DFT results

When amorphous Si64Mg29Al7 oxide is calculated with r2SCAN+rVV10 (remark: a learned potential made the glass), the vibrational entropy at 300 K is 1.74 k_B per atom and the zero-point energy is 96.5 meV/atom.